## Al1 Er1 Zn1 (space group P63/mmc)
r²SCAN results
remark: 4f moments left out
magnetic moment: 0.00 μB per formula unit

## gamma-Ni31Si12
revPBE results
magnetic moment: 0.00 μB per formula unit

## YCoAl (space group Imma)
r²SCAN results
remark: the magnetic order is undecided
magnetic moment: 0.00 μB per formula unit

## Co1 Fe1 Ni2 (space group Pmma)
PBE results
remark: another spin order may be lower
magnetic moment: 5.44 μB per formula unit

## Br5 Li1 Pu1 Rb2 (space group Cmc21)
r2SCAN+rVV10 results
magnetic moment: 6.00 μB per formula unit

## Fe1 O18 Pb2 Ta6 (space group Cm)
r²SCAN results
remark: another spin order may be lower
magnetic moment: 4.00 μB per formula unit

## Al1 Co1 Fe3 (space group R-3m)
r²SCAN results
magnetic moment: 8.98 μB per formula unit

## Ga2 Nb1 V1 Zn4 (space group P4/mmm)
r²SCAN results
magnetic moment: 0.00 μB per formula unit